Ca3 O9 Sc4 in C2/m; HSE; net moment per formula unit: 0.00 μB
N1 Na1 Sn1 in R3m; r2SCAN+rVV10; net magnetic moment per formula unit: 0.00 μB
K3 Nb1 O10 Sc4 in P1; r2SCAN+rVV10; magnetic moment: 0.00 μB per formula unit
Fe3CoB4 in Pm; GGA-PBEsol (remark: other calculations of this phase find no net moment); total spin moment: 3.25 μB per formula unit
bismuth oxyselenide (Bi2O2Se) in I4/mmm; r2SCAN+rVV10; net moment: 0.00 μB per formula unit
Li2 Mg1 O2 in Fdd2; r²SCAN; net magnetic moment: 0.00 μB/formula unit
Cu3 Fe1 in I4/mmm; HSE03 (remark: another spin order may be lower); net moment: 3.44 μB per formula unit
Mg3 Mn1 N8 Ta3 in R-3m; r²SCAN; magnetic moment: 0.00 μB/formula unit
Re2 Se1 Sn2 Te7 in P3m1; HSEsol (remark: doubtful; another spin order may be lower); magnetic moment: 0.87 μB/formula unit
Na4 S4 Ti1 in I-42m; HSE; total spin moment: 0.00 μB per formula unit
Ac1 Cu1 F6 in C2/m; r2SCAN+rVV10; net moment: 0.00 μB per formula unit
Cs2PtTe in P-3m1; r2SCAN+rVV10; net moment: 0.00 μB/formula unit
Cd2 Ni1 O3 in P-3m1; DFT-LDA (remark: other calculations of this phase find no net moment); net moment per formula unit: 1.97 μB
Co1 Li3 Mn1 Ni1 O6 in C2; BEEF-vdW (remark: in its own antiferromagnetic order); magnetic moment: 0.00 μB per formula unit
Ba1 F1 Sb1 Zn1 in P4/nmm; GGA-PBE; net moment: 0.00 μB per formula unit
Ce1 F1 Te1 in P6_3/mmc; DFT-LDA (remark: another spin order may be lower); net moment: 0.98 μB/formula unit
B1 Cr2 Fe1 Mo3 in Fd-3m; GGA-PBE (remark: another spin order may be lower); net moment per formula unit: 2.07 μB
S1 Se7 V2 W2 in P3m1; SOGGA (remark: another spin order may be lower); magnetic moment per formula unit: 1.58 μB
C1 Ca1 La3 in Pm-3m; r²SCAN; total magnetic moment per formula unit: 1.04 μB
Cr1 Ni4 Te6 Zr1 in Pm; HSE (remark: doubtful); total magnetic moment per formula unit: 0.36 μB
barium sulphide (BaS) in P6_3/mmc; r²SCAN; total magnetic moment: 0.00 μB/formula unit
Gd1 La1 Tl6 in P4/mmm; r²SCAN; magnetic moment: 0.00 μB per formula unit
Cd1 Cs1 Cu3 F12 in R-3m; r²SCAN; total magnetic moment per formula unit: 0.00 μB
K1 Mo2 O5 in Immm; r2SCANh (remark: the magnetic order is undecided); net magnetic moment per formula unit: 0.8 μB